r2SCAN+U gives Co2V2O5(SeO3)2 (P21/m) an elastic constant (C11) of 79.4 GPa, an elastic constant (C12) of 31.3 GPa, an elastic constant (C13) of 40.1 GPa, an elastic constant (C22) of 128 GPa, an elastic constant (C23) of 52.7 GPa and an elastic constant (C33) of 139 GPa. r2SCAN predicts that orthorhombic intermetallic CuAu$_{3}$Zn$_{2}$ (Cmmm, #65) has an elastic constant (C44) of 56.7 GPa, an elastic constant (C55) of 57.1 GPa and an elastic constant (C66) of 1.9 GPa. r2SCAN+rVV10 gives C12H20CuN12Na2O18 (P-1) an elastic constant (C44) of 29.3 GPa, an elastic constant (C55) of 16.9 GPa, an elastic constant (C66) of 8.7 GPa, an elastic constant (C14) of -0.1 GPa, an elastic constant (C15) of 0.4 GPa and an elastic constant (C16) of 1.7 GPa. r2SCAN predicts that orthorhombic La$_{3}$Mg$_{2}$Pt$_{2}$AuIn (Amm2, #38) has an elastic constant (C11) of 112 GPa, an elastic constant (C12) of 68.8 GPa, an elastic constant (C13) of 70.0 GPa, an elastic constant (C22) of 103 GPa, an elastic constant (C23) of 50.6 GPa and an elastic constant (C33) of 103 GPa. r2SCAN predicts that orthorhombic TaWSi (tantalum tungsten silicide) (Pnma, #62) has an elastic constant (C44) of 149 GPa, an elastic constant (C55) of 112 GPa and an elastic constant (C66) of 155 GPa. r2SCAN+U predicts that monoclinic Mg$_{3}$ZnV$_{8}$O$_{16}$ (magnesium zinc vanadium oxide) (C2, #5) has an elastic constant (C11) of 250 GPa, an elastic constant (C12) of 146 GPa, an elastic constant (C13) of 140 GPa, an elastic constant (C22) of 249 GPa, an elastic constant (C23) of 146 GPa and an elastic constant (C33) of 251 GPa. r2SCAN predicts that orthorhombic La$_{4}$O$_{4}$S$_{3}$ (Amm2, #38) has an elastic constant (C11) of 142 GPa, an elastic constant (C12) of 51.2 GPa, an elastic constant (C13) of 53.0 GPa, an elastic constant (C22) of 180 GPa, an elastic constant (C23) of 61.1 GPa and an elastic constant (C33) of 124 GPa. r2SCAN+U predicts that monoclinic BaWF$_{7}$ (barium tungsten fluoride) (P2$_{1}$/c, #14) has an elastic constant (C11) of 31.8 GPa, an elastic constant (C12) of 19.2 GPa, an elastic constant (C13) of 17.1 GPa, an elastic constant (C22) of 40.9 GPa, an elastic constant (C23) of 17.6 GPa and an elastic constant (C33) of 38.4 GPa.